{"compound": "cubic Ni5MnSe8", "space_group": "F-43m", "method": "r2SCAN meta-GGA", "11 component of the elastic stiffness tensor in Voigt notation [GPa]": 107, "12 component of the elastic stiffness tensor in Voigt notation [GPa]": 63.1, "44 component of the elastic stiffness tensor in Voigt notation [GPa]": 31.5}
{"compound": "NaBrO3", "space_group": "P213", "method": "r2SCAN meta-GGA", "11 component of the elastic stiffness tensor in Voigt notation [GPa]": 62.5, "12 component of the elastic stiffness tensor in Voigt notation [GPa]": 17.7, "44 component of the elastic stiffness tensor in Voigt notation [GPa]": 16.7, "observed": "C11 55.7 GPa (single crystal, 298 K, ultrasonic), C12 17 GPa (single crystal, 298 K, ultrasonic), C44 15.23 GPa (single crystal, 298 K)"}
{"compound": "triclinic SrTi2F11", "space_group": "P-1", "method": "r2SCAN meta-GGA", "45 component of the elastic stiffness tensor in Voigt notation [GPa]": 1.3, "46 component of the elastic stiffness tensor in Voigt notation [GPa]": 1.0, "56 component of the elastic stiffness tensor in Voigt notation [GPa]": -1.0}
{"compound": "monoclinic CsLiBaP2O7", "space_group": "P2_1/c", "method": "r2SCAN meta-GGA", "44 component of the elastic stiffness tensor in Voigt notation [GPa]": 25.2, "55 component of the elastic stiffness tensor in Voigt notation [GPa]": 18.9, "66 component of the elastic stiffness tensor in Voigt notation [GPa]": 12.3, "15 component of the elastic stiffness tensor in Voigt notation [GPa]": -0.9, "25 component of the elastic stiffness tensor in Voigt notation [GPa]": 3.2, "35 component of the elastic stiffness tensor in Voigt notation [GPa]": 3.4}
{"compound": "Y7Co2Te2", "space_group": "Imm2", "method": "r2SCAN meta-GGA", "44 component of the elastic stiffness tensor in Voigt notation [GPa]": 33.0, "55 component of the elastic stiffness tensor in Voigt notation [GPa]": 32.9, "66 component of the elastic stiffness tensor in Voigt notation [GPa]": 43.1}
{"compound": "orthorhombic BaZnOSe", "space_group": "Cmcm", "method": "r2SCAN meta-GGA", "11 component of the elastic stiffness tensor in Voigt notation [GPa]": 121, "12 component of the elastic stiffness tensor in Voigt notation [GPa]": 49.6, "13 component of the elastic stiffness tensor in Voigt notation [GPa]": 17.0, "22 component of the elastic stiffness tensor in Voigt notation [GPa]": 84.5, "23 component of the elastic stiffness tensor in Voigt notation [GPa]": 27.7, "33 component of the elastic stiffness tensor in Voigt notation [GPa]": 138}
{"compound": "triclinic AgBi6O4(AsO4)4", "space_group": "P-1", "method": "r2SCAN meta-GGA", "11 component of the elastic stiffness tensor in Voigt notation [GPa]": 112, "12 component of the elastic stiffness tensor in Voigt notation [GPa]": 27.3, "13 component of the elastic stiffness tensor in Voigt notation [GPa]": 40.7, "22 component of the elastic stiffness tensor in Voigt notation [GPa]": 127, "23 component of the elastic stiffness tensor in Voigt notation [GPa]": 48.9, "33 component of the elastic stiffness tensor in Voigt notation [GPa]": 78.7}
{"compound": "orthorhombic MnPtZn", "space_group": "Imm2", "method": "r2SCAN meta-GGA", "44 component of the elastic stiffness tensor in Voigt notation [GPa]": 84.2, "55 component of the elastic stiffness tensor in Voigt notation [GPa]": 34.5, "66 component of the elastic stiffness tensor in Voigt notation [GPa]": 92.2}
{"compound": "KTeF5", "space_group": "Pbcm", "method": "r2SCAN meta-GGA", "44 component of the elastic stiffness tensor in Voigt notation [GPa]": 15.5, "55 component of the elastic stiffness tensor in Voigt notation [GPa]": 13.8, "66 component of the elastic stiffness tensor in Voigt notation [GPa]": 6.5}
{"compound": "monoclinic LuRuO4", "space_group": "P2_1/c", "method": "r2SCAN meta-GGA", "remark": "elastically unstable", "11 component of the elastic stiffness tensor in Voigt notation [GPa]": 242, "12 component of the elastic stiffness tensor in Voigt notation [GPa]": 123, "13 component of the elastic stiffness tensor in Voigt notation [GPa]": 104, "22 component of the elastic stiffness tensor in Voigt notation [GPa]": 330, "23 component of the elastic stiffness tensor in Voigt notation [GPa]": 115, "33 component of the elastic stiffness tensor in Voigt notation [GPa]": 343}
{"compound": "tetragonal iron mercury thiocyanate", "space_group": "I-4", "method": "r2SCAN meta-GGA", "11 component of the elastic stiffness tensor in Voigt notation [GPa]": 27.0, "12 component of the elastic stiffness tensor in Voigt notation [GPa]": 6.0, "13 component of the elastic stiffness tensor in Voigt notation [GPa]": 6.5, "33 component of the elastic stiffness tensor in Voigt notation [GPa]": 6.1, "44 component of the elastic stiffness tensor in Voigt notation [GPa]": 4.9, "66 component of the elastic stiffness tensor in Voigt notation [GPa]": 2.8}
{"compound": "monoclinic Cu3Zn4Al", "space_group": "C2/m", "method": "r2SCAN meta-GGA", "46 component of the elastic stiffness tensor in Voigt notation [GPa]": 1.6}